DFT results

Si2H2S3 (space group Pnma) | HSE06+D3 | net moment 0.00 μB per formula unit
orthorhombic Sc$_2$FeCo$_3$P$_2$ (space group Amm2, no. 38) | PBE | net moment 0.00 μB per formula unit
monoclinic FeSn$_2$(BO$_3$)$_2$ (space group C2/m, no. 12) | r²SCAN+U+rVV10 | net moment 0.00 μB per formula unit
hexagonal ErHg$_2$ (space group P6/mmm, no. 191) | r2SCAN (remark: 4f moments left out) | net moment 0.00 μB per formula unit
cubic NiSn$_6$O$_8$ (space group Fm$\bar{3}$m, no. 225) | r2SCAN | net moment 0.00 μB per formula unit
tetragonal SrCu$_2$As$_2$ (space group I4/mmm, no. 139) | r2SCAN | net moment 0.00 μB per formula unit
orthorhombic WRu$_2$Ir (space group Pmm2, no. 25) | r2SCAN | net moment 0.00 μB per formula unit
orthorhombic BaLu$_2$Se$_4$ (space group Pnma, no. 62) | r²SCAN+rVV10 | net moment 0.00 μB per formula unit
orthorhombic TaRh$_3$Ge (space group Pnma, no. 62) | r2SCAN | net moment 0.00 μB per formula unit
MnCo4Tl2In (space group Pmmm) | LDA+SOC (remark: another spin order may be lower) | net moment 5.28 μB per formula unit
monoclinic FeRh$_6$Al (space group C2/m, no. 12) | r2SCAN | net moment 0.00 μB per formula unit
orthorhombic ZrAgAu (space group Cmcm, no. 63) | r²SCAN+rVV10 (remark: the magnetic order is undecided) | net moment 0.37 μB per formula unit
cubic Ni$_3$VS$_4$ (space group P$\bar{4}$3m, no. 215) | r2SCAN | net moment 2.97 μB per formula unit
orthorhombic NaBaFeO$_3$ (space group Cmce, no. 64) | PBE+U | net moment 0.00 μB per formula unit
monoclinic SrMg$_7$Zn$_{56}$O$_{64}$ (space group Cm, no. 8) | r2SCAN | net moment 0.00 μB per formula unit
Eu2Zn2Sb2O (space group P-4m2) | PBE | net moment 13.99 μB per formula unit
rhombohedral Ta$_2$O$_3$ (space group R$\bar{3}$, no. 148) | r2SCAN | net moment 0.00 μB per formula unit
orthorhombic Ni$_4$TiO$_6$ (space group Fddd, no. 70) | r²SCAN+U | net moment 0.00 μB per formula unit
rhombohedral CoPtNi$_2$ (space group R$\bar{3}$m, no. 166) | PBEsol (remark: another spin order may be lower) | net moment 3.36 μB per formula unit
trigonal LiFeRhSi$_3$ (space group P$\bar{3}$m1, no. 164) | r2SCAN | net moment 0.00 μB per formula unit
monoclinic Li$_2$Ca$_2$ZnGeAs$_4$ (space group C2/m, no. 12) | r2SCAN | net moment 0.00 μB per formula unit
hexagonal Y$_2$Co$_2$I (space group P6$_3$/mmc, no. 194) | r2SCAN (remark: the magnetic order is undecided) | net moment 2.79 μB per formula unit
cubic CaSn$_3$Te$_4$ (space group Pm$\bar{3}$m, no. 221) | optB86b-vdW | net moment 0.00 μB per formula unit
orthorhombic Pd$_5$As$_3$ (space group Cmc2$_1$, no. 36) | r²SCAN+rVV10 | net moment 0.00 μB per formula unit